With r²SCAN, we obtain for SrPd2Ge (space group Pmmn) an unscreened Drude ħω_p of 4.31 eV, a minimum principal-axis bare plasma energy ħω_p,min of 1.25 eV, a lowest plasmon energy of 11.68 eV, a localised surface plasmon Q factor (−ε1/ε2) for 633 nm light of 0.03, a solar absorptance at zero transmittance of 43 % and a luminous transmittance of a 10 nm thick film of 36 %.